Computed values

crystal & space group & functional & result \\
\hline
Al$_{4}$LaMg$_{8}$ & No. 139 & r2SCAN & √⟨v_F²⟩ 6.76 10⁵ m/s; plasma frequency along the a axis 3.90 eV; ħω_p,b 3.90 eV; unscreened plasma frequency along c 6.10 eV \\
AcAl$_{3}$ & No. 194 & r2SCAN & √⟨v_F²⟩ 5.58 10⁵ m/s \\
Bi2Ti6K & P4/mmm & r2SCAN & √⟨v_F²⟩ 2.20 10⁵ m/s; plasma frequency along the a axis 2.09 eV; ħω_p,b 2.09 eV; unscreened plasma frequency along c 1.89 eV \\
Ca$_{3}$N$_{3}$Re & No. 63 & r2SCAN & √⟨v_F²⟩ 2.19 10⁵ m/s; plasma frequency along the a axis 1.56 eV; ħω_p,b 1.57 eV; unscreened plasma frequency along c 1.65 eV \\